Computed values

compound  space group  theory  remark  formation energy [eV/atom]  expt.
Pb5Se4Te  I4/mmm  DFT (r2SCAN)  -  -0.63  -
Sn₂CuLi₂  No. 141  DFT (r2SCAN)  -  -0.32  -
TiSi5Mo2Ru4  I4/mmm  DFT (PBEsol)  -  -0.60  -
Co₃Mn₂CrB₃  No. 51  DFT (r2SCAN)  -  -0.32  -
Sc2AsO2  I4/mmm  mBEEF  doubtful: it includes the strain energy of another functional's geometry  -2.73  -
PdBe₂O₄  No. 65  DFT (r2SCAN)  -  -1.36  -
vanadium monoboride (VB)  No. 141  DFT-LDA  doubtful: it includes the strain energy of another functional's geometry  -0.89  VB (Cmcm): formation enthalpy = -33.1 kcal/mol (298 K)
Cs4Mg2SnSi  Amm2  DFT-LDA  doubtful: it includes the strain energy of another functional's geometry  -0.09  -